| formula | space group | method | result |
|---|---|---|---|
| B1 Mg1 O4 Sc1 | Pmc21 | DFT-r2SCAN | electron Fröhlich parameter αe 4.67; polaron binding energy E_pol (electron) 380 meV; effective longitudinal optical phonon frequency 76 meV |
| GeS2 | P42/nmc | r2SCAN+rVV10 and r2SCAN | electron Fröhlich parameter αe 0.552; polaron binding energy E_pol (electron) 20 meV; e⁻ polaron eff. mass 0.27 m_0; dimensionless Fröhlich hole–phonon coupling constant 1.40; Eb (hole polaron) 51 meV; polaron effective mass mp* (holes) 1.8 m_0 |
| Cl1 Ho1 O4 W1 | C2/m | DFT-r2SCAN | electron Fröhlich parameter αe 3.86; polaron binding energy E_pol (electron) 183 meV; e⁻ polaron eff. mass 3.3 m_0; effective longitudinal optical phonon frequency 45 meV |
| Mg2 S1 Te1 | I-42d | r2SCAN+rVV10 and r2SCAN | electron Fröhlich parameter αe 0.673; polaron binding energy E_pol (electron) 30 meV; e⁻ polaron eff. mass 0.26 m_0; effective longitudinal optical phonon frequency 44 meV |
| InZr3F15 | R-3c | DFT-r2SCAN | electron Fröhlich parameter αe 15.7; dimensionless Fröhlich hole–phonon coupling constant 15.7; effective longitudinal optical phonon frequency 65 meV |
| In2 O7 Zn4 | P63/mmc | DFT-r2SCAN | electron Fröhlich parameter αe 1.10; polaron binding energy E_pol (electron) 59 meV; e⁻ polaron eff. mass 0.25 m_0; dimensionless Fröhlich hole–phonon coupling constant 5.24; Eb (hole polaron) 295 meV; effective longitudinal optical phonon frequency 53 meV |
| Er1 Na1 Se2 | R-3m | DFT-r2SCAN | electron Fröhlich parameter αe 1.85; polaron binding energy E_pol (electron) 50 meV; e⁻ polaron eff. mass 0.75 m_0; dimensionless Fröhlich hole–phonon coupling constant 2.04; Eb (hole polaron) 56 meV; polaron effective mass mp* (holes) 1.1 m_0 |
| Ba1 Hf1 O9 Si3 | P-6c2 | DFT-r2SCAN | electron Fröhlich parameter αe 3.21; polaron binding energy E_pol (electron) 191 meV; e⁻ polaron eff. mass 1.3 m_0; dimensionless Fröhlich hole–phonon coupling constant 8.13; effective longitudinal optical phonon frequency 57 meV |
| Rh2O3(II)-type In2O3 | - | DFT-r2SCAN | electron Fröhlich parameter αe 0.866; polaron binding energy E_pol (electron) 57 meV; e⁻ polaron eff. mass 0.21 m_0; effective longitudinal optical phonon frequency 65 meV |
| F1 H1 Na1 O4 P1 Sn1 | Pnma | r2SCAN+rVV10 and r2SCAN | electron Fröhlich parameter αe 6.03; dimensionless Fröhlich hole–phonon coupling constant 6.88; effective longitudinal optical phonon frequency 39 meV |
| Ga7 S10 | R32 | DFT-r2SCAN | electron Fröhlich parameter αe 1.71; polaron binding energy E_pol (electron) 59 meV; e⁻ polaron eff. mass 1.6 m_0; dimensionless Fröhlich hole–phonon coupling constant 4.55; Eb (hole polaron) 166 meV; effective longitudinal optical phonon frequency 34 meV |
| LaAg(CO3)2 | C2/c | DFT-r2SCAN | electron Fröhlich parameter αe 3.71; polaron binding energy E_pol (electron) 175 meV; e⁻ polaron eff. mass 1.9 m_0; dimensionless Fröhlich hole–phonon coupling constant 14.1; effective longitudinal optical phonon frequency 45 meV |
| Ag1 Ba1 La1 Se3 | Cmcm | r2SCAN+rVV10 and r2SCAN | electron Fröhlich parameter αe 2.00; polaron binding energy E_pol (electron) 43 meV; e⁻ polaron eff. mass 1.1 m_0; dimensionless Fröhlich hole–phonon coupling constant 1.86; Eb (hole polaron) 40 meV; polaron effective mass mp* (holes) 0.94 m_0 |
| SrBiO3 | P21/c | DFT-r2SCAN | electron Fröhlich parameter αe 1.21; polaron binding energy E_pol (electron) 59 meV; e⁻ polaron eff. mass 0.48 m_0; effective longitudinal optical phonon frequency 48 meV |
| La2 O5 Zn2 | Pnma | DFT-r2SCAN | electron Fröhlich parameter αe 1.97; polaron binding energy E_pol (electron) 117 meV; e⁻ polaron eff. mass 0.68 m_0; effective longitudinal optical phonon frequency 58 meV |
| Hg2 I1 Na1 O2 | P6222 | DFT-r2SCAN | electron Fröhlich parameter αe 1.93; polaron binding energy E_pol (electron) 41 meV; e⁻ polaron eff. mass 0.64 m_0; effective longitudinal optical phonon frequency 21 meV |
| Ag1 As1 O2 | C2 | DFT-r2SCAN | electron Fröhlich parameter αe 3.06; polaron binding energy E_pol (electron) 133 meV; e⁻ polaron eff. mass 2.8 m_0; dimensionless Fröhlich hole–phonon coupling constant 4.02; Eb (hole polaron) 183 meV; effective longitudinal optical phonon frequency 42 meV |
| As2 S1 Se2 | C2/m | r2SCAN+rVV10 and r2SCAN | electron Fröhlich parameter αe 0.670; polaron binding energy E_pol (electron) 13 meV; e⁻ polaron eff. mass 0.21 m_0; dimensionless Fröhlich hole–phonon coupling constant 1.03; Eb (hole polaron) 20 meV; polaron effective mass mp* (holes) 0.56 m_0 |
| Pb1 S4 Sc2 | Pnma | DFT-r2SCAN | electron Fröhlich parameter αe 1.96; polaron binding energy E_pol (electron) 57 meV; e⁻ polaron eff. mass 1.1 m_0; effective longitudinal optical phonon frequency 28 meV |
| Lu1 O3 Y1 | P63/mmc | DFT-r2SCAN | electron Fröhlich parameter αe 2.41; polaron binding energy E_pol (electron) 138 meV; e⁻ polaron eff. mass 0.71 m_0; dimensionless Fröhlich hole–phonon coupling constant 4.14; Eb (hole polaron) 248 meV; effective longitudinal optical phonon frequency 55 meV |
| Hf1 O5 Y2 | Pnma | DFT-r2SCAN | electron Fröhlich parameter αe 2.59; polaron binding energy E_pol (electron) 180 meV; e⁻ polaron eff. mass 1.3 m_0; effective longitudinal optical phonon frequency 67 meV |
| Be1 S2 Zn1 | P-4m2 | DFT-r2SCAN | electron Fröhlich parameter αe 0.733; polaron binding energy E_pol (electron) 41 meV; e⁻ polaron eff. mass 0.52 m_0; dimensionless Fröhlich hole–phonon coupling constant 0.880; Eb (hole polaron) 49 meV; polaron effective mass mp* (holes) 0.76 m_0 |
| Mg2OS | Pmmn | DFT-r2SCAN | electron Fröhlich parameter αe 1.97; polaron binding energy E_pol (electron) 117 meV; e⁻ polaron eff. mass 0.75 m_0; dimensionless Fröhlich hole–phonon coupling constant 3.46; Eb (hole polaron) 213 meV; effective longitudinal optical phonon frequency 58 meV |
| Ba3Ti2O7 | Fmm2 | DFT-r2SCAN | electron Fröhlich parameter αe 3.23; polaron binding energy E_pol (electron) 253 meV; effective longitudinal optical phonon frequency 75 meV |